Q: What does r²SCAN shifted to the HSE06 gap give for ScVRh₂Sb₂ (Pmn2₁)?
A: The calculated energy difference ΔE (absorption onset minus band gap) is 0.66 eV, the photon energy at which the direct absorption coefficient reaches 10 μm⁻¹ is 1.78 eV, the direct contribution to the absorption coefficient at 589 nm is 38 per μm and the theoretical maximum power conversion efficiency of a 0.5 μm thick solar cell from direct absorption is 15.1 %.

Task: estimate the r²SCAN+rVV10 shifted to the HSE06 gap result for hexagonal Rb₃Bi.
Answer: calculated energy difference ΔE (absorption onset minus band gap) 0.22 eV, photon energy at which the direct absorption coefficient reaches 10 μm⁻¹ 1.63 eV, direct contribution to the absorption coefficient at 589 nm 23 per μm and theoretical maximum power conversion efficiency of a 0.5 μm thick solar cell from direct absorption 4.5 %

Task: estimate the r²SCAN shifted to the HSE06 gap result for Cu3O2(BO3) (P21/c).
Answer: calculated energy difference ΔE (absorption onset minus band gap) 0.02 eV, photon energy at which the direct absorption coefficient reaches 10 μm⁻¹ 1.19 eV, direct contribution to the absorption coefficient at 589 nm 42 per μm and theoretical maximum power conversion efficiency of a 0.5 μm thick solar cell from direct absorption 32.5 %

Task: estimate the r²SCAN+rVV10 shifted to the HSE06 gap result for C₁₀H₁₂Br₁₀S₈ (P-1).
Answer: calculated energy difference ΔE (absorption onset minus band gap) 0.28 eV, photon energy at which the direct absorption coefficient reaches 10 μm⁻¹ 2.74 eV, direct contribution to the absorption coefficient at 589 nm 0.00 per μm and theoretical maximum power conversion efficiency of a 0.5 μm thick solar cell from direct absorption 15.2 %

Task: estimate the r²SCAN+rVV10 shifted to the HSE06 gap result for Rb₂NaVSe₄ (Fddd).
Answer: calculated energy difference ΔE (absorption onset minus band gap) 0.12 eV, photon energy at which the direct absorption coefficient reaches 10 μm⁻¹ 2.62 eV, direct contribution to the absorption coefficient at 589 nm 0.00 per μm and theoretical maximum power conversion efficiency of a 0.5 μm thick solar cell from direct absorption 15.5 %

Q: What does r²SCAN shifted to the HSE06 gap give for MgOs2O6 (P42/mnm)?
A: The calculated energy difference ΔE (absorption onset minus band gap) is 0.10 eV, the photon energy at which the direct absorption coefficient reaches 10 μm⁻¹ is 1.83 eV, the direct contribution to the absorption coefficient at 589 nm is 26 per μm and the theoretical maximum power conversion efficiency of a 0.5 μm thick solar cell from direct absorption is 27.6 %.

Q: What does r²SCAN shifted to the HSE06 gap give for LiIn₂PaS₆ (R3)?
A: The calculated energy difference ΔE (absorption onset minus band gap) is 0.04 eV, the photon energy at which the direct absorption coefficient reaches 10 μm⁻¹ is 2.93 eV, the direct contribution to the absorption coefficient at 589 nm is 0.00 per μm and the theoretical maximum power conversion efficiency of a 0.5 μm thick solar cell from direct absorption is 8.9 %.

Task: estimate the r²SCAN+rVV10 shifted to the HSE06 gap result for K3Sc2AlSe6 (C2/m).
Answer: calculated energy difference ΔE (absorption onset minus band gap) 0.46 eV, photon energy at which the direct absorption coefficient reaches 10 μm⁻¹ 3.08 eV, direct contribution to the absorption coefficient at 589 nm 0.00 per μm and theoretical maximum power conversion efficiency of a 0.5 μm thick solar cell from direct absorption 7.2 %

Task: estimate the r²SCAN shifted to the HSE06 gap result for AuInSnS3 (Cmcm).
Answer: calculated energy difference ΔE (absorption onset minus band gap) 0.12 eV, photon energy at which the direct absorption coefficient reaches 10 μm⁻¹ 2.23 eV, direct contribution to the absorption coefficient at 589 nm 4.5 per μm and theoretical maximum power conversion efficiency of a 0.5 μm thick solar cell from direct absorption 25.1 %

Task: estimate the r²SCAN+rVV10 shifted to the HSE06 gap result for SnAs₄Te₇ (P-3m1).
Answer: calculated energy difference ΔE (absorption onset minus band gap) 0.05 eV, photon energy at which the direct absorption coefficient reaches 10 μm⁻¹ 0.69 eV, direct contribution to the absorption coefficient at 589 nm 140 per μm and theoretical maximum power conversion efficiency of a 0.5 μm thick solar cell from direct absorption 10.6 %

Task: estimate the r²SCAN+rVV10 shifted to the HSE06 gap result for IrAt₃ (C2/m).
Answer: calculated energy difference ΔE (absorption onset minus band gap) 0.27 eV, photon energy at which the direct absorption coefficient reaches 10 μm⁻¹ 2.21 eV, direct contribution to the absorption coefficient at 589 nm 5.4 per μm and theoretical maximum power conversion efficiency of a 0.5 μm thick solar cell from direct absorption 19.7 %

Q: What does r²SCAN+rVV10 shifted to the HSE06 gap give for CuAsTe₃ (Cmc2₁)?
A: The calculated energy difference ΔE (absorption onset minus band gap) is 0.30 eV, the photon energy at which the direct absorption coefficient reaches 10 μm⁻¹ is 0.84 eV, the direct contribution to the absorption coefficient at 589 nm is 69 per μm and the theoretical maximum power conversion efficiency of a 0.5 μm thick solar cell from direct absorption is 3.0 %.